formula, symmetry, functional, remark, net magnetic moment [μB/formula unit]
HoTm3O6, "R3, rhombohedral", PBE, 4f moments left out, 0.00
SrYbHf2O6, "Pmn21, orthorhombic", r2SCAN, -, 0.00
VSn2Se6, "P-3m1, trigonal", PBE, another spin order may be lower, 1.20
YCr2Ni3, "P6/mmm, hexagonal", PBE, -, 0.00
Co3NiF4Br4, Cm, r2SCAN, another spin order may be lower, 11.00
CuAl2-type iron hemiboride, -, r2SCAN, -, 4.62
V3Tc2, "I4/mmm, tetragonal", r2SCAN, -, 0.00
Ba2NiPdH5, "I4mm, tetragonal", r2SCAN, -, 0.29
lanthanum cobalt phosphide oxide (LaCoPO), "P4/nmm, tetragonal", vdW-DF-C09, -, 0.53
YCoGe, Pnma, r2SCAN, -, 0.00
CrMoO3, "R-3, rhombohedral", r2SCAN+U, -, 0.00
Sc2Ti3N6, "C2/m, monoclinic", r2SCAN, -, 0.00
KGeVCl6, "P312, trigonal", LDA, another spin order may be lower, 2.00
Mo2Be2C3, P63/mmc, r2SCAN, -, 0.00
GaSiO2, P21/c, r2SCAN, -, 0.00
CsFeZrF7, Cmcm, r2SCAN+U, the magnetic order is undecided, 4.0
Sr3SnSe2S2, "Cm, monoclinic", r2SCAN+rVV10, -, 0.00
KNaO, "P4/nmm, tetragonal", r2SCAN, -, 0.00
In2SiS5, "C2/m, monoclinic", r2SCAN+rVV10, -, 0.00
GdGaCl, "R-3m, rhombohedral", r2SCAN+rVV10, -, 0.00
Rb2Nb3W3O14F4, "Pmm2, orthorhombic", optB86b-vdW, -, 0.00
SrCu, "P63/mmc, hexagonal", r2SCAN, -, 0.00
Zr5MnSb2, "I4/mcm, tetragonal", r2SCAN, -, 0.00
CoSBr, "F-43m, cubic", r2SCAN+rVV10, -, 0.00
Ti3Ru2Ir3Si2O20, "Cmmm, orthorhombic", r2SCAN+U, the magnetic order is undecided, 1.28
TlRhSnBr6, P3, vdW-DF-cx, -, 0.00
Ni6ZnSn, "P-6m2, hexagonal", r2SCAN, the magnetic order is undecided, 0.00
SbVS4, P3m1, LDA, another spin order may be lower, 1.01
KMnHP3O10, "C2/c, monoclinic", r2SCAN+U, -, 0.00
NbAs2Se2, "R-3m, rhombohedral", rev-vdW-DF2, -, 0.00
CoPd5Cu6Sn4, "Fmmm, orthorhombic", PBEsol, another spin order may be lower, 1.26
gadolinium(III) oxide (Gd2O3), "P63mc, hexagonal", r2SCAN+rVV10, the magnetic order is undecided, 0.00